DFT results

Li4Ni9O11 (space group R-3m)
functional: r2SCAN+U+rVV10
conventional cell volume (hexagonal axes, Z = 3): 630.0 Å³
volume per atom: 8.750 Å³

MnP-type MoAs (space group Pnma, #62)
functional: CHGNet 0.3.0 (machine-learned potential)
volume of the unit cell (Z = 4): 132.5 Å³

GdIr2Si2 (space group I4/mmm)
functional: r²SCAN
unit cell volume: 165.5 Å³
number of formula units Z: 2

Rh2Pt3Cu3 (space group Immm, #71)
functional: r²SCAN
unit cell volume (16 atoms): 218.4 Å³
volume per atom: 13.65 Å³

TlCa5Ge9O24 (space group P1, #1)
functional: r²SCAN
unit cell volume: 921.2 Å³
number of formula units Z: 2

MgCdZnO3 (space group P3m1, #156)
functional: GGA-PBE
unit cell volume: 66.44 Å³
number of formula units Z: 1
volume per atom: 11.07 Å³

HfSn2SiO8 (space group I-4m2, #119)
functional: PET-OMat-S (machine-learned potential)
volume of the conventional unit cell (Z = 2): 295.1 Å³
volume per atom: 12.30 Å³

Ti3Cr5 (space group Im-3m, #229)
functional: PET-OMat-S (machine-learned potential)
volume of the conventional unit cell (16 atoms): 216.2 Å³
volume per atom: 13.51 Å³

La3Cu2 (space group I4/mmm, #139)
functional: r²SCAN
unit cell volume (10 atoms): 268.6 Å³

Hf2TaW2C5 (space group C2/m, #12)
functional: PET-OMat-S (machine-learned potential)
unit cell volume (20 atoms): 228.1 Å³

Pb3Zn2Sn3S8 (space group Cm, #8)
functional: GGA-PBEsol
volume of the unit cell: 737.9 Å³
number of atoms in the cell: 32

WC-type MoC
functional: LDA
cell volume: 19.90 Å³
number of atoms in the cell: 2